When PdAuTeO6 [C2/c] is calculated with r²SCAN, the absolute value of the spin moment μ_S at the Au site (SOC included) is 0.34 Bohr magnetons.

When Ag2CuHgF6 [P2_1/c] is calculated with r2SCAN+U, the absolute value of the spin moment μ_S at the Cu site (SOC included) is 0.79 Bohr magnetons and the total spin magnetic moment with spin-orbit coupling is 1.00 μB per formula unit.

We ran r²SCAN on Rb5Hg2F12 [C2/m] and found that its absolute value of the spin moment μ_S at the Hg site (SOC included) is 0.16 Bohr magnetons and its total spin magnetic moment with spin-orbit coupling is 2.98 μB per formula unit.

When Ta2CrFe [P4/mmm] is calculated with r²SCAN, the absolute value of the spin moment μ_S at the Fe site (SOC included) is 1.16 Bohr magnetons.

When HfCo5 [Cmmm] is calculated with r²SCAN, the absolute value of the spin moment μ_S at the Hf site (SOC included) is 0.28 Bohr magnetons and the total spin magnetic moment with spin-orbit coupling is 6.93 μB per formula unit.

We ran r2SCAN+U on BiMg2MnO6 [Cmcm] and found that its absolute value of the spin moment μ_S at the Mn site (SOC included) is 1.49 Bohr magnetons.

We ran r2SCAN+rVV10 on NpIBr6 [C2/m] and found that its absolute value of the spin moment μ_S at the Np site (SOC included) is 2.18 Bohr magnetons.

We ran r2SCAN+U on AlRhNpO6 [P42nm] and found that its absolute value of the spin moment μ_S at the Np site (SOC included) is 1.01 Bohr magnetons.

We ran r²SCAN on Gd2ReO5 [I4/m] and found that its absolute value of the spin moment μ_S at the Gd site (SOC included) is 6.83 Bohr magnetons.

When SrFe4Cm3O12 [Pm] is calculated with r2SCAN+U, the absolute value of the spin moment μ_S at the Fe site (SOC included) is 3.82 Bohr magnetons, the magnitude of the Cm spin magnetic moment with spin-orbit coupling is 6.20 Bohr magnetons and the total spin magnetic moment with spin-orbit coupling is 6.76 μB per formula unit.

When La2CoIrO6 [P2_1/c] is calculated with r²SCAN, the absolute value of the spin moment μ_S at the Co site (SOC included) is 2.59 Bohr magnetons.

When Sr2ZnReO6 [I4/m] is calculated with r²SCAN, the absolute value of the spin moment μ_S at the Re site (SOC included) is 0.42 Bohr magnetons and the total spin magnetic moment with spin-orbit coupling is 0.95 μB per formula unit.

When Ni4Pt15Cu [P4/mmm] is calculated with r²SCAN, the absolute value of the spin moment μ_S at the Ni site (SOC included) is 1.03 Bohr magnetons.

When Y3AmV4O16 [C222] is calculated with r²SCAN, the absolute value of the spin moment μ_S at the Am site (SOC included) is 5.20 Bohr magnetons and the total spin magnetic moment with spin-orbit coupling is 5.83 μB per formula unit.

When K2UTe2Se [C2/m] is calculated with r2SCAN+rVV10, the absolute value of the spin moment μ_S at the U site (SOC included) is 1.98 Bohr magnetons and the total spin magnetic moment with spin-orbit coupling is 1.91 μB per formula unit.

We ran r²SCAN on Sc3Te [Cmcm] and found that its absolute value of the spin moment μ_S at the Sc site (SOC included) is 0.22 Bohr magnetons and its total spin magnetic moment with spin-orbit coupling is 1.12 μB per formula unit.

We ran r²SCAN on Ir2O5 [C2/c] and found that its absolute value of the spin moment μ_S at the Ir site (SOC included) is 0.16 Bohr magnetons.

We ran r²SCAN on MnNiPtIn [F-43m] and found that its absolute value of the spin moment μ_S at the Mn site (SOC included) is 4.03 Bohr magnetons, its absolute value of the spin moment μ_S at the Ni site (SOC included) is 0.53 Bohr magnetons, its absolute value of the spin moment μ_S at the Pt site (SOC included) is 0.20 Bohr magnetons and its total spin magnetic moment with spin-orbit coupling is 4.74 μB per formula unit.

We ran r²SCAN on MgMn2Pt3 [P4/mmm] and found that its absolute value of the spin moment μ_S at the Mn site (SOC included) is 4.04 Bohr magnetons.

When Ce2I3Cl3 [P-6] is calculated with r2SCAN+U, the absolute value of the spin moment μ_S at the Ce site (SOC included) is 0.99 Bohr magnetons and the total spin magnetic moment with spin-orbit coupling is 1.98 μB per formula unit.

We ran r2SCAN+U on PbMn(SeO4)2 [R32] and found that its absolute value of the spin moment μ_S at the Mn site (SOC included) is 4.31 Bohr magnetons and its total spin magnetic moment with spin-orbit coupling is 5.00 μB per formula unit.

When Fr2NaCmI6 [Fm-3m] is calculated with r2SCAN+rVV10, the magnitude of the Cm spin magnetic moment with spin-orbit coupling is 6.64 Bohr magnetons and the total spin magnetic moment with spin-orbit coupling is 6.84 μB per formula unit.

We ran r2SCAN+U+rVV10 on Cs4Bi2CuCl12 [C2/m] and found that its absolute value of the spin moment μ_S at the Cu site (SOC included) is 0.53 Bohr magnetons.

We ran r2SCAN+rVV10 on Rb2ReBr5F [I4mm] and found that its absolute value of the spin moment μ_S at the Re site (SOC included) is 1.30 Bohr magnetons.